Calculated properties

- Ca$_4$FeO$_5$ (R$\bar{3}$m): r2SCAN+U+rVV10 D$_{calc}$ 3.84 g/cm3